Compound & Functional & Separation work [J m-2] & Shortest distance across the interface [Å] & Interfacial dipole energy [eV] \\
\hline
F-43m AlSb(110) on R-3m RbLaS2(10-14) & r2SCAN+rVV10 & 0.529 & 2.32 & 1.92 \\